Computed values

1. Fe2 N1 Ni1 Zn1 (P4/mmm, no. 123): GGA-PBEsol unit cell volume (5 atoms) 51.56 Å³, volume per atom 10.31 Å³
2. MoPt (P4/mmm): r²SCAN unit cell volume 30.29 Å³, number of formula units Z 1
3. ZnMn2Te3 (P-3m1): GGA-PBE unit cell volume 287.5 Å³, number of formula units Z 2
4. PdS2Cl6 (P-1): rVV10 unit cell volume 226.9 Å³, number of formula units Z 1, volume per atom 25.21 Å³
5. Mo6 Ta1 Ti2 (C2/m, no. 12): EAM (force field) unit cell volume 291.8 Å³, number of atoms in the cell 18
6. Bi2 O5 Sr2 (Ima2, no. 46): r²SCAN unit cell volume 643.0 Å³, number of atoms in the cell 36
7. Ga1 O12 Ti3 Tl9 (Pm, no. 6): r²SCAN unit cell volume (25 atoms) 483.8 Å³
8. Ba1 F48 Pd8 Zn7 (P-1, no. 2): r2SCAN0 unit cell volume (Z = 1) 805.1 Å³
9. Ni1 Sc3 Zn2 (P2/m, no. 10): r2SCAN+rVV10 unit cell volume (Z = 1) 103.6 Å³
10. olivine-type LiMgPO4: r2SCAN0 unit cell volume 273.8 Å³, number of atoms in the cell 28
11. Po4 S1 Sb4 Se1 (P2/m, no. 10): r2SCAN+D4 unit cell volume (10 atoms) 317.8 Å³, volume per atom 31.78 Å³
12. demicheleite-(Br) (BiSBr) (Pnma): BLYP (remark: it relaxed far from the starting structure) unit cell volume 501.7 Å³, number of formula units Z 4
13. TaNbWRu3 (Pm): r²SCAN unit cell volume (6 atoms) 92.69 Å³
14. RbCaCl3 (R3c): r²SCAN unit cell volume (hexagonal axes, 30 atoms) 910.9 Å³, volume per atom 30.36 Å³
15. Cl8 Cr1 K1 Sn2 (P-1, no. 2): r2SCAN+U+rVV10 unit cell volume (Z = 1) 316.2 Å³, volume per atom 26.35 Å³
16. Ag3 Cu1 Ru4 (R-3m, no. 166): PET-OMAD-S (machine-learned potential) unit cell volume (hexagonal axes) 342.9 Å³, number of atoms in the cell 24